Computed values

SrGa$_{2}$O$_{4}$ [P2$_{1}$/c, monoclinic], $\mathrm{V_{Ga}}$ center, 4e Wyckoff site, (x, y, z) = (0.3, 0.59, 0.89) by r2SCAN with HSE06 band edges -> ZPL for capture of a valence-band hole (initial charge state -2) 2.84 eV, classical hole capture barrier (q = -2) 0.09 eV
Na$_{2}$CaZrSi$_{2}$O$_{7}$F$_{2}$ [P2$_{1}$/c, monoclinic], $\mathrm{La_{Ca}}$ center by r2SCAN with HSE06 band edges (remark: further charges may be stable) -> ZPL for capture of a valence-band hole (initial charge state 0) 5.21 eV, reorganization energy for hole capture by the q = 0 defect 1.30 eV, average phonon energy ⟨ħω⟩ for hole trapping at a defect of charge 0 85 meV, lower limit of the Huang-Rhys parameter for hole capture at q = 0 15.3, classical hole capture barrier (q = 0) 2.95 eV, E$_{em}$ (radiative h⁺ capture, initial charge 0) 3.91 eV
Sm(IO$_{3}$)$_{3}$ [P2$_{1}$/c, monoclinic], $\mathrm{Ca_{Sm}}$ center by r2SCAN with HSE06 band edges -> zero-phonon line energy E$_{ZPL}$ for capture of an electron by the defect with charge 0 3.87 eV, Franck-Condon shift d$_{FC}$ for capture of an electron by a center of charge 0 1.27 eV, average vibrational quantum for electron capture by a centre of charge 0 49 meV, S (Huang–Rhys, lower bound) for e⁻ capture at q = 0 25.6, classical barrier height E$_{b}$ for radiationless electron capture at defect charge 0 1.34 eV, peak emission energy E$_{em}$ for electron capture at charge 0 (if radiative) 2.60 eV
ordered SrSe$_{0.2}$S$_{0.8}$ [C2/m, monoclinic], $\mathrm{N_{Se}}$ center by r2SCAN+rVV10 with HSE06 band edges -> ZPL for capture of a valence-band hole (initial charge state -1) 1.68 eV, reorganization energy for hole capture by the q = -1 defect 0.76 eV, average phonon energy ⟨ħω⟩ for hole trapping at a defect of charge -1 21 meV, lower limit of the Huang-Rhys parameter for hole capture at q = -1 36.5, classical hole capture barrier (q = -1) 0.28 eV, E$_{em}$ (radiative h⁺ capture, initial charge -1) 0.92 eV
ilmenite-type ZnTiO$_{3}$, $\mathrm{V_{Zn}}$ center by r2SCAN with HSE06 band edges (remark: further charges may be stable) -> zero-phonon line energy E$_{ZPL}$ for capture of an electron by the defect with charge +2 3.45 eV, Franck-Condon shift d$_{FC}$ for capture of an electron by a center of charge +2 1.51 eV, peak emission energy E$_{em}$ for electron capture at charge +2 (if radiative) 1.95 eV, luminescence band width at 300 K for capture of an electron by the defect with charge +2 0.86 eV
ErMoO$_{4}$F [P2$_{1}$/c, monoclinic], $\mathrm{Zr_{Er}}$ center by r2SCAN with HSE06 band edges (remark: further charges may be stable) -> ZPL for capture of a valence-band hole (initial charge state 0) 3.78 eV, reorganization energy for hole capture by the q = 0 defect 1.22 eV, average phonon energy ⟨ħω⟩ for hole trapping at a defect of charge 0 79 meV, lower limit of the Huang-Rhys parameter for hole capture at q = 0 15.5, classical hole capture barrier (q = 0) 1.35 eV, E$_{em}$ (radiative h⁺ capture, initial charge 0) 2.57 eV
α-quartz GeO$_{2}$ [P3$_{1}$21, trigonal], $\mathrm{S_{O}}$ center by r2SCAN with HSE06 band edges (remark: further charges may be stable) -> zero-phonon line energy E$_{ZPL}$ for capture of an electron by the defect with charge +1 3.76 eV, Franck-Condon shift d$_{FC}$ for capture of an electron by a center of charge +1 0.92 eV, average vibrational quantum for electron capture by a centre of charge +1 60 meV, S (Huang–Rhys, lower bound) for e⁻ capture at q = +1 15.2, classical barrier height E$_{b}$ for radiationless electron capture at defect charge +1 2.22 eV, peak emission energy E$_{em}$ for electron capture at charge +1 (if radiative) 2.85 eV
SI$_{2}$O$_{6}$ [C2/c, monoclinic], $\mathrm{N_{O}}$ center, 8f site, fractional coordinates 0.22, 0.49, 0.14 by r2SCAN+rVV10 with HSE06 band edges -> zero-phonon line energy E$_{ZPL}$ for capture of an electron by the defect with charge 0 1.68 eV, Franck-Condon shift d$_{FC}$ for capture of an electron by a center of charge 0 1.02 eV, average vibrational quantum for electron capture by a centre of charge 0 43 meV, S (Huang–Rhys, lower bound) for e⁻ capture at q = 0 23.9, classical barrier height E$_{b}$ for radiationless electron capture at defect charge 0 0.11 eV, peak emission energy E$_{em}$ for electron capture at charge 0 (if radiative) 0.66 eV
Sr2Zn2O2SeS [P3m1], Zn vacancy, site 1c at 2/3 1/3 0.26 by r2SCAN with HSE06 band edges -> zero-phonon line energy E$_{ZPL}$ for capture of an electron by the defect with charge -1 1.51 eV, Franck-Condon shift d$_{FC}$ for capture of an electron by a center of charge -1 0.62 eV, average vibrational quantum for electron capture by a centre of charge -1 30 meV, S (Huang–Rhys, lower bound) for e⁻ capture at q = -1 20.7, classical barrier height E$_{b}$ for radiationless electron capture at defect charge -1 0.32 eV, peak emission energy E$_{em}$ for electron capture at charge -1 (if radiative) 0.89 eV
Nb$_{2}$P$_{4}$O$_{15}$ [P2$_{1}$, monoclinic], $\mathrm{F_{O}}$ center, on the 2a site, fractional coordinates 0.16, 0.21, 0.32 by r2SCAN with HSE06 band edges (remark: further charges may be stable) -> ZPL for capture of a valence-band hole (initial charge state 0) 3.88 eV, reorganization energy for hole capture by the q = 0 defect 1.06 eV, average phonon energy ⟨ħω⟩ for hole trapping at a defect of charge 0 110 meV, lower limit of the Huang-Rhys parameter for hole capture at q = 0 9.6, E$_{em}$ (radiative h⁺ capture, initial charge 0) 2.82 eV
Al5C3N [P63mc], Al vacancy, site 2b at 1/3 2/3 0.89 by r2SCAN with HSE06 band edges (remark: further charges may be stable) -> ZPL for capture of a valence-band hole (initial charge state -3) 1.29 eV, reorganization energy for hole capture by the q = -3 defect 0.39 eV, average phonon energy ⟨ħω⟩ for hole trapping at a defect of charge -3 78 meV, lower limit of the Huang-Rhys parameter for hole capture at q = -3 5.0, classical hole capture barrier (q = -3) 0.53 eV, E$_{em}$ (radiative h⁺ capture, initial charge -3) 0.90 eV
PX-phase PbTiO$_{3}$, $\mathrm{Pb_{Ti}}$ center by r2SCAN with HSE06 band edges (remark: further charges may be stable) -> ZPL for capture of a valence-band hole (initial charge state -2) 2.10 eV, reorganization energy for hole capture by the q = -2 defect 0.88 eV, average phonon energy ⟨ħω⟩ for hole trapping at a defect of charge -2 51 meV, lower limit of the Huang-Rhys parameter for hole capture at q = -2 17.4, classical hole capture barrier (q = -2) 0.42 eV, E$_{em}$ (radiative h⁺ capture, initial charge -2) 1.22 eV